Calculated properties

* Ga6BP6Sb [R3m, no. 160]: PET-OMat-S (machine-learned potential) atomic volume 20.6 Å3/atom
* amorphous Ni61Si33Ta6: r²SCAN (remark: a learned potential made the glass; some cells are partly ordered; this method failed its lab check) thermal conductivity (electron + phonon) at 600 K 8.68 W/(m·K)
* Ba2SnS4 [P21/c, no. 14], mobile electrons: HSE06 + SOC Seebeck coefficient at 300 K and a carrier concentration of 1e+18 cm⁻³ -392 μV/K, Seebeck coefficient at 300 K and a carrier concentration of 1e+19 cm⁻³ -203 μV/K, Seebeck coefficient at 300 K and a carrier concentration of 1e+20 cm⁻³ -67 μV/K, Seebeck coefficient at 300 K and a carrier concentration of 1e+21 cm⁻³ -26 μV/K
* Bi3GaS6 [Cmc21, no. 36], Sn-for-Bi substitution, Wyckoff site 8b, x = 0.19, y = 0.4, z = 0.07: r²SCAN+rVV10 with HSE06 band edges ZPL (e⁻ capture at q = 0) 1.14 eV, dFC (electron capture, initial charge state 0) 0.37 eV, avg. phonon energy (e⁻ capture at q = 0) 27 meV, lower bound on the Huang–Rhys factor S for electron capture in charge state 0 13.6, classical energy barrier to non-radiative electron capture by the defect in charge state 0 0.41 eV, peak photon energy emitted if electron capture by the 0 charge state is radiative 0.77 eV
* Sr5CaAl2O8F2 [Fmm2], Li on Ca's site: r²SCAN with HSE06 band edges (remark: further charges may be stable) acceptor level (0/-) above Ev 1.13 eV, acceptor level (0/-) below Ec 4.86 eV
* half-Heusler MnIrSb [F-43m, no. 216]: r²SCAN spectral reflectance R(λ) at 450 nm 47 %, spectral reflectance R(λ) at 550 nm 38 %, spectral reflectance R(λ) at 633 nm 41 %, spectral reflectance R(λ) at 650 nm 41 %
* Cd3Sn3Se5Te [C2/m, no. 12]: PET-OMAD-S (machine-learned potential) heat of formation -0.42 eV atom⁻¹
* In4Te2SeS [R3m]: r²SCAN+D3(BJ) (remark: without LO-TO splitting) ω_max(Γ) 236 1/cm
* IrCo4Ag3 [P3m1, no. 156]: GGA-PBEsol atomic volume 13.3 Å3/atom
* amorphous P13Se87: r²SCAN+rVV10 (remark: a learned potential made the glass) dens. 4.01 g/cm^3
* La4MgGa [Pm, no. 6]: r²SCAN La-5d N(EF) per eV per La atom 0.95, La-4f N(EF) per eV per La atom 0.12, Ga-4s N(EF) per eV per Ga atom 0.031, Ga-4p N(EF) per eV per Ga atom 0.33
* GdTiSbO6 [P312, no. 149]: r²SCAN calculated VBM–CBM gap 3.36 eV
* SrLaInO4 [Pca21, no. 29], La antisite on the Sr site, growth conditions most conducive to defect formation: r²SCAN with HSE06 band edges formation energy E_f of the defect with charge +1 for a Fermi level at the top of the valence band -2.62 eV, formation energy E_f of the defect with charge -1 for a Fermi level at the top of the valence band 5.62 eV
* AgSb3S6 [P21/m]: r²SCAN mean Ag Bader volume 18.3 Å3, mean Sb Bader volume 20.4 Å3, mean S Bader volume 26.5 Å3
* C4H16N10O6Se [P-1]: r²SCAN r2SCAN gap without SOC 3.35 eV
* AlGaSbBi [I212121, no. 24]: HSE atomic volume 30.5 Å3/atom